First-principles data

With r²SCAN, we obtain for CuCrS2 (copper chromium disulfide) (R3m, rhombohedral) a spin-spiral twist rate q of 0 ° per nm and a canting angle from collinear alignment of the spin spiral's closest spins that rotate relative to each other of 0.00 degrees.